Computed values

rhombohedral Te (R$\bar{3}$), at 300 K / r²SCAN+rVV10 / median phonon group velocity (heat-carrying modes, minimum-κ direction) 0.81 km s⁻¹ / median lifetime of the phonons responsible for heat conduction along the hardest heat-flow direction 12 ps
VSe2 (Cmce), sheet, 1 layer / r²SCAN+D3(BJ) / magnetic moment per atom 0.33 Bohr magnetons per atom
Nb5Si3 (P63/mcm), Rh substituting for Si, 1 in 12 / hybrid DFT (HSE06) / density of electronic states g(E) within roughly 0.4 eV on either side of the Fermi level 0.481 states/eV per atom
tetragonal H$_{4}$KNaPd (I$\bar{4}$m2) / r²SCAN with spin–orbit coupling / valence-band spin splitting Δ$_{v}$ 0.00 meV / spin splitting of the conduction band 0.00 meV
tetragonal BHf$_{2}$InTi (P4/mmm) / DFT (r2SCAN) / magnitude of the Ti spin magnetic moment with spin-orbit coupling 0.50 μ_B
cubic Cu$_{3}$La$_{3}$Sb$_{4}$ (I$\bar{4}$3d), magnesium substitutional on lanthanum, in the growth that favours it most / r²SCAN with HSE06 band edges / defect formation energy at mid-gap 1.04 eV
trigonal CIn$_{2}$OTi$_{4}$ (P$\bar{3}$m1) / DFT-PBEsol / electron-phonon resistivity at 300 K 56.8 μΩ·cm
monoclinic C$_{18}$InSi$_{17}$Ta$_{36}$ (Cm) / DFT (r2SCAN) / B$_{0}$ 225 GPa
Mg3Ni2Cu (Cmmm) / DFT (r2SCAN) / electric field gradient (EFG) V$_{zz}$ at nickel nuclei -0.05 ×10²¹ V/m² / η$_{Q}$(Ni) 0.35 / unsigned quadrupole coupling constant (QCC) of Ni 0.198 MHz / max. NQR freq. (Ni) 0.101 MHz / electric field gradient (EFG) V$_{zz}$ at copper nuclei 1.64 ×10²¹ V/m² / η$_{Q}$(Cu) 0.03
monoclinic Ca$_{5}$Ge$_{2}$N$_{6}$ (C2/c) / DFT (r2SCAN) / formation energy per atom -0.92 eV per atom
monoclinic Ba$_{4}$Br$_{2}$PbTe (P2/m) / r²SCAN+rVV10 / ρλ along the worst axis 269 ×10⁻¹⁶ Ω m²
KrF2 (P212121) / hybrid DFT (HSE06) / calculated E$_{g}$ 5.24 eV
Sn2GeSi (Cm) / mBEEF / V/N 21.9 Å³/atom
tetragonal BaCu$_{2}$O$_{4}$Sr (P4/mmm) / r²SCAN+U / maximum spin moment within an atomic sphere 0.53 μ_B
SrSbS2F (P-1), Sn on Sb's site, site 2i at 0.27 0.6 0.63 / DD-RSH-CAM / ε(0/+1) − E$_{v}$ 1.34 eV / E$_{c}$ − ε(0/+1) 1.11 eV / ε(-1/0) − E$_{v}$ 1.45 eV / E$_{c}$ − ε(-1/0) 1.00 eV
MoRb2Se2S (C2/m) / r²SCAN+rVV10 / formation energy per atom -1.06 eV per atom
orthorhombic AuCoGa$_{4}$Sc$_{2}$ (Amm2) / DFT (r2SCAN) / B$_{0}$ 116 GPa
Sr2Au3Ga5 (Ibam) / DFT (r2SCAN) / Fermi-level DOS projected onto Sr 4d orbitals (per eV per Sr atom) 0.41 / Fermi-level DOS projected onto Au 5d orbitals (per eV per Au atom) 0.095 / Fermi-level DOS projected onto Ga 4s orbitals (per eV per Ga atom) 0.053 / Fermi-level DOS projected onto Ga 4p orbitals (per eV per Ga atom) 0.39
tetragonal NiO$_{4}$Te (I4$_{1}$md) / a test of r²SCAN+U's magnetic order (no splitting calculated) (remark: not an altermagnet) / average altermagnetic splitting ⟨ΔE⟩ from HSE06 0.000 eV
LiSr2SiO4F (P21/m) / r²SCAN with spin–orbit coupling / valence-band spin splitting Δ$_{v}$ 0.00 meV / coefficient α of the SOC-induced valence-band spin splitting 0.00 eV Å / spin splitting of the conduction band 0.00 meV / conduction-band spin-splitting coefficient α 0.00 eV Å
AlInSe$_{3}$, arsenic substitutional on selenium (next to 3 Al) in a sheet, 4.76% As / DFT (r2SCAN) (remark: doubtful: the moment doesn't fit the electron count, so bands are partly filled on this k-mesh) / M$_{tot}$ per cell 0.799 μ_B / maximum local spin moment 0.081 μ_B
alpha-ILiO$_{3}$, at 300 K / DFT (r2SCAN) / lattice thermal conductivity κ$_{L}$ of an individual 100 nm crystallite along the a axis 1.9 W m⁻¹ K⁻¹ / intragranular κ$_{lat}$ along the b axis (grain size 100 nm) 1.9 W m⁻¹ K⁻¹ / c-axis κ$_{ph}$ within one 100 nm crystallite 2.0 W m⁻¹ K⁻¹
monoclinic MnTeY$_{3}$ (P2$_{1}$/m) / r²SCAN+rVV10 (remark: metallic, and in good metals electrons carry most of the heat) / Pugh's ratio B/G 1.81 / speed of longitudinal sound waves 4.25 km s⁻¹ / S-wave velocity V$_{S}$ 2.40 km s⁻¹ / Debye sound velocity v$_{D}$ 2.67 km s⁻¹ / Debye temp. 264 K / κ$_{min}$ 0.56 W m⁻¹ K⁻¹
TaW6Mo (P4/mmm) / EAM (force field) (remark: without LO-TO splitting) / highest phonon wavenumber at q = 0 (without LO–TO splitting) 246 cm⁻¹
rhombohedral CCrN$_{4}$Ti$_{4}$ (R3m), neutral carbon-site vacancy, 40-atom cell, from the pure elements / r²SCAN+rVV10 (remark: doubtful: it includes the strain energy of another functional's geometry) / energy of formation 1.77 eV
tetragonal AlMgZr$_{8}$ (P4/m) / DFT (r2SCAN) / mass density 5.813 g/cm^3 / nearest-neighbor distance averaged over all atoms 3.078 angstrom / cell parameter a 7.239 angstrom / unit-cell edge length c 4.258 angstrom / Mg-site bond length averaged over the 12 nearest neighbours 3.240 angstrom
tetragonal Cd$_{2}$Hg$_{2}$Te$_{5}$Zn (I$\bar{4}$m2), (001)-oriented surface, terminated by half a plane of Hg over Te and Hg, from the bulk band edges / r²SCAN+rVV10 / surface electron affinity χ 4.53 eV
monoclinic KLiPO$_{3}$F·H$_{2}$O (P2$_{1}$/c) / DFT (r2SCAN) / second-order elastic constant C$_{46}$ -3.3 GPa
double perovskite NbO$_{6}$Sr$_{2}$Y / r²SCANh, of the electrons alone, at long wavelengths / n$_{max}$ − n$_{min}$ 0.010 / refractive index 2.009
Ni2Si (Pnma), -0.75% biaxial strain in the (100) plane / DFT (r2SCAN) / density of electronic states g(E) within roughly 0.4 eV on either side of the Fermi level 0.380 states/eV per atom / E$_{strain}$ 1.045 meV/atom / mean in-plane stress (negative in compression) -2.406 GPa
orthorhombic Cu$_{3}$Fe$_{2}$Pd$_{3}$ (Immm) / DFT (r2SCAN) / electric field gradient (EFG) V$_{zz}$ at iron nuclei 4.53 ×10²¹ V/m² / η$_{Q}$(Fe) 0.03
orthorhombic ordered Cs$_{0.75}$K$_{0.25}$Se (Immm) / r²SCAN+rVV10 / electric field gradient (EFG) V$_{zz}$ at potassium nuclei 4.72 ×10²¹ V/m² / η$_{Q}$(K) 0.16 / unsigned quadrupole coupling constant (QCC) of K 6.89 MHz / max. NQR freq. (K) 3.46 MHz / electric field gradient (EFG) V$_{zz}$ at selenium nuclei 61.4 ×10²¹ V/m² / η$_{Q}$(Se) 0.00